Computed values

According to TM, Ca<sub>3</sub>Ni<sub>7</sub>SiGe (space group R3m) has a cell volume V (hexagonal axes) of 527.1 Å³, a number of atoms in the cell of 36 and a volume per atom of 14.64 Å³.
According to r2SCAN meta-GGA, Sr<sub>3</sub>Au<sub>2</sub>In<sub>7</sub> (space group R-3m) has a cell volume V (hexagonal axes, Z = 3) of 961.9 Å³ and a volume per atom of 26.72 Å³.
According to r2SCAN meta-GGA, B20 PtAl (space group P213) has a cell volume V (Z = 4) of 116.1 Å³.
At the r2SCAN meta-GGA level, Co<sub>2</sub>SbTe<sub>3</sub> (space group Pm) shows a cell volume V of 129.5 Å³ and a number of atoms in the cell of 6.
At the vdW-DF2 level, SnGeSi<sub>6</sub> (space group Pmm2) shows a cell volume V (8 atoms) of 189.9 Å³ and a volume per atom of 23.74 Å³.
At the DFT (PBEsol) level, InAl4BSb6 (space group P3m1) shows a cell volume V of 338.0 Å³ and a number of atoms in the cell of 12.
At the vdW-DF3-opt2 level, C15 NbCo<sub>2</sub> shows a cell volume V of 298.3 Å³, a number of atoms in the cell of 24 and a volume per atom of 12.43 Å³.
According to DFT (PBEsol), Pt<sub>2</sub>CuIn (space group Cmmm) has a cell volume V (Z = 2) of 122.2 Å³.
At the r2SCAN meta-GGA level, PdAu3Al (space group C2/m) shows a cell volume V of 327.7 Å³ and a number of formula units Z of 4.
According to HSE06+D3, Na<sub>4</sub>Pb<sub>2</sub>Sb<sub>2</sub>IBr (space group R3m) has a cell volume V (hexagonal axes) of 883.2 Å³, a number of atoms in the cell of 30 and a volume per atom of 29.44 Å³.
At the DFT (PBEsol) level, tetragonal K₂AgOBr (space group #123) shows a cell volume V (5 atoms) of 120.5 Å³ and a volume per atom of 24.10 Å³.
According to r2SCAN meta-GGA, Ta<sub>2</sub>NbCN<sub>2</sub> (space group P3m1) has a cell volume V (Z = 1) of 66.05 Å³.
At the r2SCAN+rVV10 level, MoP3S2 (space group P2/m) shows a cell volume V of 484.6 Å³ and a number of atoms in the cell of 24.
According to r2SCAN meta-GGA, Pt<sub>2</sub>TeSe<sub>3</sub> (space group P3m1) has a cell volume V (6 atoms) of 146.1 Å³ and a volume per atom of 24.35 Å³.
At the r2SCAN meta-GGA level, Ti<sub>2</sub>WAl<sub>3</sub> (space group Cmmm) shows a cell volume V of 187.5 Å³ and a number of formula units Z of 2.
At the MACE-MPA-0 (machine-learned potential) level, Y<sub>2</sub>TaNbO<sub>8</sub> (space group P2) shows a cell volume V of 152.6 Å³, a number of formula units Z of 1 and a volume per atom of 12.72 Å³.